Task: estimate the r²SCANh result for CuKO<sub>12</sub>U<sub>2</sub>V<sub>2</sub> (#14).
Answer: calculated band gap 2.44 eV

Task: estimate the r2SCAN meta-GGA result for Ag<sub>2</sub>AlInLa<sub>4</sub> (#166).
Answer: formation energy -0.38 eV/atom

Task: estimate the r²SCAN+rVV10 result for the InGaP<sub>2</sub>(001) [zincblende (100)]/Ba<sub>2</sub>NF(10-14) interface.
Answer: shortest distance across 1.85 Å

Q: What does HSE03 give for AgCaNi<sub>2</sub>Zn<sub>2</sub> (#164) (cell parameters taken from CaAu<sub>2</sub>AgZn<sub>2</sub>)?
A: The calculated band gap is 0.00 eV.

Q: What does r²SCAN with HSE06 band edges give for Ge vacancy in AgCuHgGeS4 (I-4) (in the growth that favours it most) (remark: further charges may be stable)?
A: The formation energy with Fermi level in mid gap is 3.08 eV.

Q: What does r2SCAN meta-GGA give for Cr<sub>4</sub>MgMnSe<sub>8</sub> (#216)?
A: The electrons per atom (filled shells, Mn 3d) is 5.3, the band centre from the valence band top (filled shells, Mn 3d) is -3.26 eV, the electrons per atom (filled shells, Cr 3d) is 4.7, the band centre from the valence band top (filled shells, Cr 3d) is -2.22 eV, the electrons per atom (filled shells, Se 4p) is 4.8 and the band centre from the valence band top (filled shells, Se 4p) is -2.89 eV.

Task: estimate the r2SCAN meta-GGA result for MgO<sub>3</sub>Zn<sub>2</sub> (11-20) (#164) (film thickness 4.5 Å).
Answer: surface ionization energy 4.56 eV

Q: What does r2SCAN meta-GGA give for MnCo4Al5 (P4/mmm)?
A: The rms displacement along one axis at 298 K (Mn) is 0.063 Å, the rms displacement along one axis at 298 K (Co) is 0.059 Å and the rms displacement along one axis at 298 K (Al) is 0.063 Å.

Q: What does HSE06 hybrid DFT give for Cs3TeO4F (P-43m)?
A: The lowest optical phonon at the zone centre (negative if imaginary) is 38.21 cm⁻¹.

Q: What does r²SCAN+U give for CaMn<sub>2</sub>MoO<sub>12</sub>Ra<sub>4</sub> (#160)?
A: The electron effective mass is 7.20 m_e.

Q: What does r²SCAN+U+rVV10 shifted to the HSE06 gap give for TiBrCl2 (Amm2)?
A: The calculated onset above band gap is 1.25 eV, the onset of direct absorption at 10 per μm is 3.99 eV, the direct absorption at 589 nm is 0.00 per μm and the efficiency of an ideal solar cell 0.5 μm thick by direct absorption is 3.7 %.

Q: What does r2SCAN meta-GGA give for Ir<sub>27</sub>Ni<sub>18</sub>PaTh<sub>8</sub> (#38)?
A: The volume is 16.0 Å³/atom.